Calculated properties

compound	space group	theory	volume per atom [Å^3/atom]
tetragonal BeLi2Cl4	#82	r²SCAN	20.7